DFT results

K2Li2TiTe4 (C222, No. 21); DFT-PBEsol; cell volume: 570.4 Å³; number of formula units Z: 2
NaCrSe2 (R-3m, No. 166); DFT (LDA); volume of the conventional unit cell (hexagonal axes, Z = 3): 233.9 Å³
Th2SnPo (P-6m2, No. 187); DFT (r2SCAN); unit cell volume: 140.0 Å³; number of atoms in the cell: 4; volume per atom: 35.00 Å³
MgAg2I4 (I-42m); DFT-PBEsol; unit-cell volume (Z = 2): 500.9 Å³